First-principles data

C₁₆H₁₈Cu₄I₄N₆ (space group P-1) by r2SCAN+rVV10 → electron density of states mass 7.2 m_e, effective density of conduction states at 300 K 4.9e+20 per cm³, distance to the next conduction band 0.20 eV, hole mass 35 m_e, hole density of states mass 20 m_e, effective density of valence states at 300 K 2.2e+21 per cm³
C₂₀H₈O₆ (space group I4₁md) by r2SCAN+rVV10 → electron density of states mass 15 m_e, effective density of conduction states at 300 K 1.5e+21 per cm³, distance to the next conduction band 0.00 eV, hole mass 5.0 m_e, hole density of states mass 11 m_e, effective density of valence states at 300 K 8.8e+20 per cm³
GaIrS (space group Pmn21) by r²SCAN → electron density of states mass 1.8 m_e, effective density of conduction states at 300 K 5.8e+19 per cm³, distance to the next conduction band 0.21 eV, hole mass 0.46 m_e, hole density of states mass 0.91 m_e, effective density of valence states at 300 K 2.2e+19 per cm³
Li₂CeCmMo₄O₁₆ (space group P-4) by r2SCAN+U → electron density of states mass 1.5 m_e, effective density of conduction states at 300 K 4.8e+19 per cm³, distance to the next conduction band of its spin 0.26 eV, distance to the conduction bottom of the other spin 0.13 eV, hole density of states mass 13 m_e, effective density of valence states at 300 K 1.2e+21 per cm³
Br9 Cr2 Cs3 K1 (space group P-3m1) by r2SCAN+U+rVV10 → electron density of states mass 1.2 m_e, effective density of conduction states at 300 K 3.2e+19 per cm³, distance to the next conduction band of its spin 0.07 eV, distance to the conduction bottom of the other spin 2.31 eV, hole mass 1.3 m_e, hole density of states mass 1.5 m_e
cubic Sb₂O₃ by r2SCAN+rVV10 → electron density of states mass 1.3 m_e, effective density of conduction states at 300 K 3.7e+19 per cm³, distance to the next conduction band 0.00 eV, hole mass 3.9 m_e, hole density of states mass 19 m_e, effective density of valence states at 300 K 2e+21 per cm³
C₂H₄Cl₂ (space group Pnma) by r2SCAN+rVV10 → electron density of states mass 3.3 m_e, effective density of conduction states at 300 K 1.5e+20 per cm³, distance to the next conduction band 0.07 eV, hole mass 4.2 m_e, hole density of states mass 5.6 m_e, effective density of valence states at 300 K 3.3e+20 per cm³
Br2 Hg1 (space group Cmc2₁) by r2SCAN+rVV10 → electron density of states mass 0.39 m_e, effective density of conduction states at 300 K 6.1e+18 per cm³, distance to the next conduction band 0.98 eV, hole mass 1.9 m_e, hole density of states mass 6.0 m_e, effective density of valence states at 300 K 3.7e+20 per cm³
Ca1 Fe3 O12 Ti4 (space group Im-3) by r2SCAN+U → electron density of states mass 1.0 m_e, effective density of conduction states at 300 K 2.5e+19 per cm³, distance to the next conduction band of its spin 0.00 eV, distance to the conduction bottom of the other spin 0.05 eV, hole mass 4.0 m_e, hole density of states mass 4.6 m_e
Br4 In2 Mn1 (space group Fddd) by r2SCAN+U+rVV10 → electron density of states mass 1.8 m_e, effective density of conduction states at 300 K 6.1e+19 per cm³, distance to the next conduction band of its spin 0.01 eV, hole mass 3.3 m_e, hole density of states mass 4.4 m_e, effective density of valence states at 300 K 2.3e+20 per cm³
CaLaGa3S7 (space group P21) by r²SCAN → electron density of states mass 0.73 m_e, effective density of conduction states at 300 K 1.6e+19 per cm³, distance to the next conduction band 0.28 eV, hole mass 1.3 m_e, hole density of states mass 1.4 m_e, effective density of valence states at 300 K 4.3e+19 per cm³
Ge2 Na2 Se6 Zn1 (space group I4/mcm) by r2SCAN+rVV10 → electron density of states mass 0.44 m_e, effective density of conduction states at 300 K 7.4e+18 per cm³, distance to the next conduction band 0.48 eV, hole mass 0.83 m_e, hole density of states mass 2.4 m_e, effective density of valence states at 300 K 9.6e+19 per cm³
S4 Sm1 Tb1 Tl2 (space group P2/m) by r2SCAN+rVV10 → electron density of states mass 2.0 m_e, effective density of conduction states at 300 K 7.2e+19 per cm³, distance to the next conduction band 0.03 eV, hole mass 0.36 m_e, hole density of states mass 0.39 m_e, effective density of valence states at 300 K 6e+18 per cm³
Ba3Fe2NpO9 (space group P-3m1) by r2SCAN+U → electron density of states mass 38 m_e, effective density of conduction states at 300 K 5.8e+21 per cm³, distance to the next conduction band of its spin 0.00 eV, hole density of states mass 28 m_e, effective density of valence states at 300 K 3.7e+21 per cm³, distance to the next valence band of its spin 0.22 eV
C₁₂H₉N₂O₅PV (space group P2₁/m) by r2SCAN+rVV10 → electron density of states mass 2.3 m_e, effective density of conduction states at 300 K 9e+19 per cm³, distance to the next conduction band of its spin 0.07 eV, hole mass 18 m_e, hole density of states mass 11 m_e, effective density of valence states at 300 K 8.9e+20 per cm³
kieserite-type FeSO₄·H₂O by r2SCAN+U → electron density of states mass 20 m_e, effective density of conduction states at 300 K 2.3e+21 per cm³, distance to the next conduction band of its spin 0.00 eV, hole density of states mass 42 m_e, effective density of valence states at 300 K 6.9e+21 per cm³, distance to the next valence band of its spin 0.00 eV
LiAgIrF6 (space group C2/c) by r²SCAN → electron density of states mass 4.7 m_e, effective density of conduction states at 300 K 2.6e+20 per cm³, distance to the next conduction band of its spin 0.00 eV, distance to the conduction bottom of the other spin 2.46 eV, hole mass 2.7 m_e, hole density of states mass 1.8 m_e
Cr1 N5 Sr5 (space group C2/m) by r²SCAN → electron density of states mass 1.4 m_e, effective density of conduction states at 300 K 4.3e+19 per cm³, distance to the next conduction band 0.63 eV, hole mass 1.3 m_e, hole density of states mass 3.0 m_e, effective density of valence states at 300 K 1.3e+20 per cm³
Fr3Ca2I2Cl5 (space group I4/mmm) by r2SCAN+rVV10 → electron density of states mass 0.34 m_e, effective density of conduction states at 300 K 4.9e+18 per cm³, distance to the next conduction band 0.04 eV, hole mass 2.1 m_e, hole density of states mass 11 m_e, effective density of valence states at 300 K 8.9e+20 per cm³
Se3 Sn2 (space group Pnma) by r2SCAN+rVV10 → electron density of states mass 1.1 m_e, effective density of conduction states at 300 K 3.1e+19 per cm³, distance to the next conduction band 0.00 eV, hole mass 0.70 m_e, hole density of states mass 1.1 m_e, effective density of valence states at 300 K 3e+19 per cm³
Mn1 O6 Pt2 (space group P-31m) by r²SCAN → electron density of states mass 1.1 m_e, effective density of conduction states at 300 K 3.1e+19 per cm³, distance to the next conduction band of its spin 0.44 eV, hole mass 3.4 m_e, hole density of states mass 8.4 m_e, effective density of valence states at 300 K 6.1e+20 per cm³
C13H12N4O3S (space group P21/m) by r2SCAN+rVV10 → electron density of states mass 14 m_e, effective density of conduction states at 300 K 1.3e+21 per cm³, distance to the next conduction band 0.00 eV, hole mass 3.1 m_e, hole density of states mass 3.9 m_e, effective density of valence states at 300 K 2e+20 per cm³
K2Na(O2)4 (space group P-1) by r²SCAN → electron density of states mass 4.6 m_e, effective density of conduction states at 300 K 2.5e+20 per cm³, distance to the next conduction band of its spin 0.04 eV, distance to the conduction bottom of the other spin 4.20 eV, hole mass 3.5 m_e, hole density of states mass 4.9 m_e
Am1 O6 Sr2 Ta1 (space group P2₁/c) by r²SCAN → electron density of states mass 2.9 m_e, effective density of conduction states at 300 K 1.2e+20 per cm³, distance to the next conduction band of its spin 0.00 eV, distance to the conduction bottom of the other spin 1.59 eV, hole mass 6.0 m_e, hole density of states mass 3.8 m_e
Br8 Fr1 In3 (space group P-3m1) by r2SCAN+rVV10 → electron density of states mass 0.50 m_e, effective density of conduction states at 300 K 8.9e+18 per cm³, distance to the next conduction band 1.28 eV, hole mass 3.7 m_e, hole density of states mass 4.9 m_e, effective density of valence states at 300 K 2.7e+20 per cm³
C₁₄H₈N₂S₂ (space group P2₁/c) by r2SCAN+rVV10 → electron density of states mass 3.5 m_e, effective density of conduction states at 300 K 1.7e+20 per cm³, distance to the next conduction band 0.06 eV, hole mass 1.2 m_e, hole density of states mass 2.6 m_e, effective density of valence states at 300 K 1e+20 per cm³
I8 In2 Mn1 (space group C2/m) by r2SCAN+U+rVV10 → electron density of states mass 1.1 m_e, effective density of conduction states at 300 K 2.8e+19 per cm³, distance to the next conduction band of its spin 0.43 eV, hole mass 1.8 m_e, hole density of states mass 4.1 m_e, effective density of valence states at 300 K 2.1e+20 per cm³
Ca7 N6 Si1 (space group Pbcn) by r²SCAN → electron density of states mass 0.46 m_e, effective density of conduction states at 300 K 7.8e+18 per cm³, distance to the next conduction band 0.40 eV, hole mass 3.4 m_e, hole density of states mass 4.0 m_e, effective density of valence states at 300 K 2e+20 per cm³
magnesite (MgCO₃) by r²SCAN → electron density of states mass 2.0 m_e, effective density of conduction states at 300 K 7.2e+19 per cm³, distance to the next conduction band 0.08 eV, hole mass 3.4 m_e, hole density of states mass 16 m_e, effective density of valence states at 300 K 1.5e+21 per cm³
C₇H₁₃N₃O₃ (space group P2₁) by r2SCAN+rVV10 → electron density of states mass 15 m_e, effective density of conduction states at 300 K 1.5e+21 per cm³, distance to the next conduction band 0.00 eV, hole mass 28 m_e, hole density of states mass 15 m_e, effective density of valence states at 300 K 1.5e+21 per cm³
CdBeS2 (space group Pmc21) by r²SCAN → electron density of states mass 0.27 m_e, effective density of conduction states at 300 K 3.5e+18 per cm³, distance to the next conduction band 0.65 eV, hole mass 0.77 m_e, hole density of states mass 1.1 m_e, effective density of valence states at 300 K 3.1e+19 per cm³
Ba1 Mn1 Se4 Si1 (space group P2₁/m) by r2SCAN+rVV10 → electron density of states mass 1.1 m_e, effective density of conduction states at 300 K 3e+19 per cm³, distance to the next conduction band of its spin 0.24 eV, hole mass 1.0 m_e, hole density of states mass 1.6 m_e, effective density of valence states at 300 K 5.2e+19 per cm³